{"formula": "K4ZnAs2", "sg": "R-3m, #166", "xc": "r²SCAN+rVV10 shifted to the HSE06 gap", "no(589 nm)": 2.42, "refractive index n in the crystallographic c direction at λ = 589 nm": 3.23}